Within hybrid DFT (HSE06), RbInP2O7 (P21/c) is found to have a theoretical band gap of 6.0 eV.